Simulation summary

F-43m AlSb(110) on P3221 SiO2(01-11) by r2SCAN+rVV10 => separation work 0.703 J/m², shortest film–substrate distance 1.74 angstrom, interface dipole Δ -0.372 eV
Ga₂O₃(010) (β-gallia type) covered by W(110) by r2SCAN+rVV10 (remark: the interface didn't stay intact; this method failed a lab check: a work of adhesion's change between two substrates) => ideal work of separation (W_sep) 3.02 J/m², effective work of adhesion min(W_sep, 2γ_metal) 3.02 J/m², θc 103 deg
P42/mnm GeO2(110) on Pbcn Rh2S3(100) by r2SCAN+rVV10 => separation work 0.90 J/m², shortest film–substrate distance 1.65 angstrom, interface dipole Δ 0.80 eV
rhombohedral MoS₂(0001) on tetragonal LaCuOSe(102) by r2SCAN+rVV10 => separation work 0.477 J/m², shortest film–substrate distance 2.42 angstrom, interface dipole Δ 0.711 eV
fcc Pt(111) on orthorhombic Si₂CN₄(100) by r2SCAN+rVV10 (remark: this method failed a lab check: work of separation) => separation work 1.77 J/m²
tetragonal LaCuOS(102) on tetragonal CuInS₂(110) by r2SCAN+rVV10 => separation work 0.909 J/m², shortest film–substrate distance 2.08 angstrom, interface dipole Δ -1.04 eV
Al-terminated 211 MAX-type Ta₂AlC(0001) covered by Al(001) by r2SCAN+rVV10 (remark: this method failed its lab check) => ideal work of separation (W_sep) 2.53 J/m², effective work of adhesion min(W_sep, 2γ_metal) 2.39 J/m², θc 0 deg
tetragonal CuInSe₂(110) on tetragonal ZnGeAs₂(110) by r2SCAN+rVV10 => separation work 1.35 J/m², shortest cross-interface distance d_min 2.33 angstrom, interface dipole Δ 0.00 eV
orthorhombic TlF(100) on rhombohedral Sb₂Te₃(0001) by r2SCAN+rVV10 => separation work 0.287 J/m², shortest film–substrate distance 3.78 angstrom, interface dipole Δ 0.00851 eV
fcc Ag(100) on cubic BaS(100) by r2SCAN+rVV10 (remark: this method failed a lab check: work of separation) => separation work 0.696 J/m²
bcc Cr(111) on α-Ti₃AlC₂(0001) by r2SCAN+rVV10 => separation work 4.11 J/m², shortest film–substrate distance 2.51 angstrom, work function difference (film minus the substrate) -0.70 eV
γ′-Cu₃Al(001) on β-Mo₂N(100) by r2SCAN+rVV10 => separation work 3.03 J/m², shortest film–substrate distance 2.16 angstrom, work function difference (film minus the substrate) 0.905 eV
perovskite YScO₃(001) on cubic KZnF₃(110) by r2SCAN+rVV10 => separation work 2.22 J/m², shortest film–substrate distance 1.93 angstrom, interface dipole Δ -0.344 eV
tetragonal Ta₂Se(001) on rhombohedral RbHoS₂(0001) by r2SCAN+rVV10 (remark: this method failed a lab check: work of separation) => separation work 0.281 J/m²
Fm-3m HfO2(111) on Fm-3m SrF2(111) by r2SCAN+rVV10 => separation work 0.64 J/m², shortest film–substrate distance 2.09 angstrom, interface dipole Δ 1.13 eV
monoclinic As₂Se₃(010) on tetragonal AgAlSe₂(101) by r2SCAN+rVV10 => separation work 0.29 J/m², shortest film–substrate distance 2.67 angstrom, interface dipole Δ -0.51 eV
tetragonal HfO₂(001) on cubic SrTe(100) by r2SCAN+rVV10 => separation work 0.58 J/m², shortest film–substrate distance 2.52 angstrom, interface dipole Δ 0.62 eV
rock salt-type NaF(110) covered by Au(111) by r2SCAN+rVV10 (remark: this method failed a lab check: a work of adhesion's change between two substrates) => ideal work of separation (W_sep) 0.54 J/m², effective work of adhesion min(W_sep, 2γ_metal) 0.54 J/m², θc 124 deg
cubic ZnS(110) on antiperovskite K₃OI(110), fit 2 by r2SCAN+rVV10 => separation work 0.856 J/m², shortest film–substrate distance 1.87 angstrom, interface dipole Δ 4.78 eV
hexagonal V₂AlC(0001) on orthorhombic NiSi(111) by r2SCAN+rVV10 => separation work 5.06 J/m², shortest film–substrate distance 2.37 angstrom, work function difference (film minus the substrate) 0.16 eV
tetragonal AlInP₂(112) [zincblende (110)] on tetragonal CdZnTe₂(100) [zincblende (110)] by r2SCAN+rVV10 => separation work 0.47 J/m², shortest film–substrate distance 2.49 angstrom, interface dipole Δ 0.12 eV
tetragonal ZrSiS(001) on fcc Ni(100) by r2SCAN+rVV10 => separation work 2.47 J/m², shortest film–substrate distance 2.28 angstrom, work function difference (film minus the substrate) -0.278 eV
tetragonal ZrO₂(101) on orthorhombic Ba₂ZnAs₂(010) by r2SCAN+rVV10 => separation work 0.76 J/m², shortest film–substrate distance 2.67 angstrom, interface dipole Δ 1.91 eV
rock salt-type HfC(001) covered by Sb(0001) by r2SCAN+rVV10 => ideal work of separation (W_sep) 0.70 J/m², effective work of adhesion min(W_sep, 2γ_metal) 0.60 J/m², θc 0 deg, interfacial separation 2.67 angstrom
rock-salt LiI(110) on monoclinic SrBi₂O₄(100) by r2SCAN+rVV10 => separation work 0.376 J/m², shortest film–substrate distance 1.98 angstrom, interface dipole Δ 1.85 eV
Rh(001) on In2O3(0001) (corundum structure) by r2SCAN+rVV10 (remark: this method failed a lab check: a work of adhesion's change between two substrates) => ideal work of separation (W_sep) 1.59 J/m², effective work of adhesion min(W_sep, 2γ_metal) 1.59 J/m², θc 119 deg
rhombohedral Sr₂NBr(101̄4) on post-perovskite CaPtO₃(010) by r2SCAN+rVV10 => separation work 2.57 J/m², shortest film–substrate distance 2.25 angstrom, interface dipole Δ -5.93 eV
Fm-3m Al(110) on I-42d CdSiAs2(110), fit 2 by r2SCAN+rVV10 (remark: this method failed a lab check: work of separation) => separation work 1.07 J/m²
hexagonal TaS₂(0001) on orthorhombic Cu₃Sn(021) by r2SCAN+rVV10 => separation work 1.01 J/m², shortest film–substrate distance 2.27 angstrom, work function difference (film minus the substrate) 1.55 eV
CuPd(110) on ZnTiO3(0001) (ilmenite structure) by r2SCAN+rVV10 (remark: this method failed a lab check: a work of adhesion's change between two substrates) => ideal work of separation (W_sep) 1.27 J/m², effective work of adhesion min(W_sep, 2γ_metal) 1.27 J/m², θc 110 deg
tetragonal AuI(001) on β-SiB₃(100) by r2SCAN+rVV10 => separation work 1.94 J/m², shortest film–substrate distance 2.16 angstrom, interface dipole Δ 0.25 eV
MoSi2-type TaNi₂(001) on wurtz-kesterite Ag₂ZnSiS₄(010) by r2SCAN+rVV10 (remark: this method failed a lab check: work of separation) => separation work 1.91 J/m²